Simulation summary

[DFT-r2SCAN] trigonal Mn2GaSi (#149): net moment per formula unit = 4.69 μB
[MS2] CsRbVF2Br4 (I-4m2) (remark: another spin order may be lower): net moment per formula unit = 1.00 μB
[r2SCAN+rVV10] orthorhombic KEuZnTe3 (#63): net moment per formula unit = 0.00 μB
[r2SCAN+U] rhombohedral Cs3Cr2Cl9 (#160) (remark: the magnetic order is undecided): net moment per formula unit = 0.00 μB
[DFT-r2SCAN] Mn2TiTe4 (Pnma) (remark: the magnetic order is undecided): net moment per formula unit = 0.00 μB
[DFT (LDA)] orthorhombic FeCoPtNi (#47): net moment per formula unit = 5.36 μB
[DFT-r2SCAN] orthorhombic KCu2O2 (#63) (remark: the magnetic order is undecided): net moment per formula unit = 0.00 μB
[DFT-PBE] cubic Ni2MnGa (#225): net moment per formula unit = 4.16 μB